Simulation summary

BaSrZnSeO6 in F-43m, #216 by sX-LDA -> conventional cell volume (Z = 4) 456.2 Å³, volume per atom 11.41 Å³
GaB5N3Sb3 in Cm, #8 by PET-OMAD-S (machine-learned potential) -> volume of the conventional unit cell (Z = 2) 368.5 Å³, volume per atom 15.35 Å³
Ni5PtZn2 in I4/mmm by DFT (r2SCAN) -> volume of the conventional unit cell 188.6 Å³, number of atoms in the cell 16
CoCu7 in Fm-3m, #225 by DFT (r2SCAN) -> cell volume 368.0 Å³, number of formula units Z 4
Ta5Si3N in P63/mcm, #193 by DFT (r2SCAN) -> volume of the conventional unit cell (Z = 2) 257.6 Å³, volume per atom 14.31 Å³
SiN in Pnnm by hybrid DFT (HSE06) -> conventional cell volume (Z = 4) 99.42 Å³
InI in Cmcm, #63 by PET-MAD-S 1.6 (machine-learned potential) -> cell volume V (Z = 4) 297.4 Å³, volume per atom 37.17 Å³
C18H10F2N2Se4 in P-1, #2 by rVV10 -> volume of the unit cell (36 atoms) 410.8 Å³
BiPd2Se3 in P-3m1, #164 by DFT (r2SCAN) -> unit cell volume (12 atoms) 268.0 Å³
La2Zn4InGa in Pmm2, #25 by DFT (PBEsol) -> cell volume 165.6 Å³, number of formula units Z 1
MgIn3 in I4/mmm, #139 by PET-OMat-S (machine-learned potential) -> unit cell volume 203.1 Å³, number of atoms in the cell 8, volume per atom 25.39 Å³
Pb2CoZnO4 in P4/mmm by MACE-MPA-0 (machine-learned potential) -> unit cell volume (Z = 1) 130.3 Å³
SrCaAgN in Cmcm, #63 by DFT (PBEsol) -> cell volume V (Z = 4) 345.7 Å³
ErBO3 in R-3c, #167 by DFT (r2SCAN) -> volume of the conventional unit cell (hexagonal axes, 30 atoms) 344.7 Å³, volume per atom 11.49 Å³
NbC in P3m1 by PET-OMat-S (machine-learned potential) -> cell volume V 86.41 Å³, number of formula units Z 3, volume per atom 14.40 Å³
Sc6MgZnO2 in Fm-3m by hybrid DFT (HSE06) -> volume of the conventional unit cell 688.5 Å³, number of atoms in the cell 40
La6Zn4AlSn in I4/mmm, #139 by SevenNet-l3i5 (machine-learned potential) -> unit cell volume 662.6 Å³, number of atoms in the cell 24
Rb2PbHg2Se4 in C2/m, #12 by r²SCAN+rVV10 -> volume of the conventional unit cell 552.2 Å³, number of atoms in the cell 18
Cu2ZnGeSeS2Te in Cm, #8 by DFT (r2SCAN) -> unit-cell volume 341.2 Å³, number of formula units Z 2
CsTiBO4 in P63mc, #186 by DFT (r2SCAN) -> cell volume V (14 atoms) 216.4 Å³
Co4Al3Si in P4/mmm, #123 by MACE-MPA-0 (machine-learned potential) -> volume of the unit cell 90.13 Å³, number of formula units Z 1
In3GaP4 in Pm by PET-MAD-S 1.6 (machine-learned potential) -> unit cell volume 194.2 Å³, number of formula units Z 1
Mn2CoMg in F-43m, #216 by DFT (PBEsol) (remark: not the ground state) -> unit-cell volume 208.0 Å³, number of formula units Z 4
Ga2GeSiO7 in Cm, #8 by DFT (PBEsol) -> unit cell volume 238.9 Å³, number of formula units Z 2